Computed values

* rhombohedral K2LiAl3F12 [#166]: r²SCAN mean Bader basin volume V_Bader of K 22.9 Å³, mean Bader basin volume V_Bader of Li 3.0 Å³, mean Bader basin volume V_Bader of Al 3.0 Å³, mean Bader basin volume V_Bader of F 14.6 Å³
* monoclinic NaTl2ScCl6 [#14]: r2SCAN+rVV10 mean Bader basin volume V_Bader of Na 8.6 Å³, mean Bader basin volume V_Bader of Tl 31.0 Å³, mean Bader basin volume V_Bader of Sc 9.5 Å³, mean Bader basin volume V_Bader of Cl 30.5 Å³
* monoclinic BiMoO4F [#14]: r²SCAN mean Bader basin volume V_Bader of Bi 16.4 Å³, mean Bader basin volume V_Bader of Mo 10.6 Å³, mean Bader basin volume V_Bader of O 15.9 Å³, mean Bader basin volume V_Bader of F 14.8 Å³
* tetragonal Sr2MnO3Br [#129]: r2SCAN+U+rVV10 mean Bader basin volume V_Bader of Sr 16.5 Å³, mean Bader basin volume V_Bader of Mn 8.4 Å³, mean Bader basin volume V_Bader of O 13.8 Å³, mean Bader basin volume V_Bader of Br 33.7 Å³